Cu8Au2Si in C2/m was studied in r2SCAN meta-GGA, where its mean atoms-in-molecules (AIM) charge on Cu equals 0.12 e, its mean atoms-in-molecules (AIM) charge on Au equals -0.49 e and its mean atoms-in-molecules (AIM) charge on Si equals 0.06 e.
Tb5CoSb2 in #62 was studied in r2SCAN+rVV10, where its Sb 5p PDOS per atom integrated over occupied states equals 3.8 and its antimony 5p band centre (filled states only, Fermi level at zero) equals -3.11 eV.
Ru2IrO5 in Pmn21 was studied in r2SCAN meta-GGA, where its formation energy equals -0.94 eV per atom.
Within DFT (PBEsol), Ba2CdSe2F2 in #115 is found to have a lowest Γ-point phonon frequency excluding acoustic modes (imaginary reported as negative) of 60.90 cm-1, an orientationally averaged electronic relative permittivity εr,∞ of 5.068, an absorption edge at α = 10 μm⁻¹ of 3.081 eV, a R(589 nm) of 20.63 %, a 589 nm refractive index of 2.660 and an extinction coefficient at 589 nm of 0.096.
Within r2SCAN+rVV10, InPa2Se6 in C2/m is found to have an average volume per atom of 25.1 Å3/atom.
Within r2SCAN+U, CaNi2O3(O2) in #59 (300 K) is found to have a κL along a of 12 W m⁻¹ K⁻¹, a lattice thermal conductivity along the b axis of 13 W m⁻¹ K⁻¹ and a κL,c of 4.6 W m⁻¹ K⁻¹.
Within r2SCAN meta-GGA, Rh3Sb2Te2 in #14 is found to have a Te 5s PDOS per atom integrated over occupied states of 1.8, a tellurium 5s band centre (filled states only, Fermi level at zero) of -12.22 eV, a Te 5p PDOS per atom integrated over occupied states of 4.1 and a tellurium 5p band centre (filled states only, Fermi level at zero) of -4.06 eV.
scandium polonide in #194 was studied in r2SCAN, from the Fermi surface, where its mean plasma frequency equals 2.79 eV.